First-principles data

formula	method	remark	result
Cu$_{31}$P$_{18}$Ta$_{19}$Zr$_{32}$ glass	r²SCAN	a learned potential made the glass; this method failed its lab check	thermal conductivity (electron + phonon) at 100 K 1.62 W/m·K; thermal conductivity (electron + phonon) at 150 K 2.27 W/m·K; thermal conductivity (electron + phonon) at 200 K 2.88 W/m·K; thermal conductivity (electron + phonon) at 250 K 3.50 W/m·K; thermal conductivity (electron + phonon) at 400 K 5.37 W/m·K; thermal conductivity (electron + phonon) at 500 K 6.64 W/m·K
B$_{10}$Mo$_{31}$W$_{59}$ glass	r²SCAN	a learned potential made the glass; some cells are partly ordered; this method failed its lab check	thermal conductivity (electron + phonon) at 600 K 11.6 W/m·K
Ca$_{59}$P$_{5}$Ti$_{16}$Zr$_{20}$ glass	r²SCAN	a learned potential made the glass; the alloy has partly unmixed; this method failed its lab check	thermal conductivity (electron + phonon) at 100 K 1.87 W/m·K; thermal conductivity (electron + phonon) at 150 K 2.68 W/m·K; thermal conductivity (electron + phonon) at 200 K 3.45 W/m·K; thermal conductivity (electron + phonon) at 250 K 4.22 W/m·K; thermal conductivity (electron + phonon) at 400 K 6.47 W/m·K; thermal conductivity (electron + phonon) at 500 K 7.95 W/m·K
W$_{38}$Zr$_{62}$ glass	r²SCAN	a learned potential made the glass; this method failed its lab check	thermal conductivity (electron + phonon) at 600 K 11.1 W/m·K
N$_{26}$Ti$_{62}$Zn$_{12}$ glass	r²SCAN	a learned potential made the glass; some cells are partly ordered; this method failed its lab check	thermal conductivity (electron + phonon) at 600 K 7.00 W/m·K
Cu$_{27}$Mo$_{26}$N$_{16}$Zr$_{31}$ glass	r²SCAN	a learned potential made the glass; this method failed its lab check	thermal conductivity (electron + phonon) at 100 K 1.80 W/m·K; thermal conductivity (electron + phonon) at 150 K 2.53 W/m·K; thermal conductivity (electron + phonon) at 200 K 3.22 W/m·K; thermal conductivity (electron + phonon) at 250 K 3.89 W/m·K; thermal conductivity (electron + phonon) at 400 K 5.85 W/m·K; thermal conductivity (electron + phonon) at 500 K 7.17 W/m·K